DFT results

Tl2PdBr5Cl in I4mm, tetragonal / r²SCAN / volume of the conventional unit cell: 534.3 Å³ / number of atoms in the cell: 18
Ir3Ru3MoTi in P4mm, tetragonal / MACE-MPA-0 (machine-learned potential) / volume of the conventional unit cell: 116.5 Å³ / number of formula units Z: 1
PbSnGe2Si8 in P1, triclinic / PBEsol / volume of the conventional unit cell: 273.2 Å³ / number of atoms in the cell: 12
Zn2Pb2Se3Te in Pm, monoclinic / LDA / volume of the conventional unit cell: 216.1 Å³ / number of formula units Z: 1
rock-salt scandium antimonide / PET-OMat-S (machine-learned potential) / volume of the conventional unit cell (8 atoms): 204.7 Å³
Rb3RhF6 in Fm-3m / r²SCAN+rVV10 / volume of the conventional unit cell (Z = 4): 743.6 Å³
InGaAs2 in P3m1 / LDA / volume of the conventional unit cell (12 atoms): 297.6 Å³
hafnium oxide (HfO2) in P63/mmc, hexagonal / HSE06+D3 / volume of the conventional unit cell: 74.88 Å³ / number of atoms in the cell: 6